DFT results

Within r²SCAN+rVV10, IrAsS (space group No. 29) is found to have a unit cell volume (Z = 4) of 194.5 Å³ and a volume per atom of 16.21 Å³.
Within PET-OMAD-S (machine-learned potential), beta-HgS (space group No. 216) is found to have a unit cell volume of 202.6 Å³ and a number of formula units Z of 4.
Within r²SCAN+rVV10, Be₅Se₄S (space group No. 82) is found to have a unit cell volume of 329.6 Å³ and a number of atoms in the cell of 20.
Within r²SCAN, Sn₆GeAs₇ (space group No. 148) is found to have a unit cell volume (hexagonal axes, 42 atoms) of 972.3 Å³.
Pt₂NaSe₃ (space group No. 166) was studied in PET-OMat-S (machine-learned potential), where its unit cell volume (hexagonal axes) equals 855.6 Å³ and its number of formula units Z equals 6.
Within HSE, Y₂SiTe (space group No. 166) is found to have a unit cell volume (hexagonal axes, 12 atoms) of 327.8 Å³.
Within GGA-PBEsol, ZnMgO₂ (space group No. 123) is found to have a unit cell volume of 38.25 Å³, a number of atoms in the cell of 4 and a volume per atom of 9.562 Å³.
Within r²SCAN+rVV10, Cs₂TeSe₂S₂ (space group No. 12) is found to have a unit cell volume (Z = 4) of 931.8 Å³.
Within r²SCAN, Pb₃O₂Br₂ (space group No. 12) is found to have a unit cell volume (14 atoms) of 365.4 Å³ and a volume per atom of 26.10 Å³.
Sn₂Al₂Au₄SrBa (space group No. 74) was studied in SOGGA11, where its unit cell volume equals 972.1 Å³, its number of atoms in the cell equals 40 and its volume per atom equals 24.30 Å³.
Re₂Pr₃O₁₀ (space group No. 12) was studied in r²SCAN+rVV10, where its unit cell volume equals 387.3 Å³ and its number of formula units Z equals 2.
Within GGA-PBEsol, SnAu₂MgBa (space group No. 22) is found to have a unit cell volume (Z = 4) of 497.1 Å³.
GaN was studied in HSE, where its unit cell volume (Z = 2) equals 45.48 Å³.
WMoSe4 (space group P-3m1) was studied in GFN1-xTB (tight binding), where its unit cell volume equals 231.9 Å³ and its number of formula units Z equals 2.
NaBeInF4 (space group P21/m) was studied in r²SCAN+rVV10, where its unit cell volume equals 199.5 Å³ and its number of atoms in the cell equals 14.
Within r²SCAN, Rh₃Lu₅ (space group No. 193) is found to have a unit cell volume of 343.8 Å³ and a number of formula units Z of 2.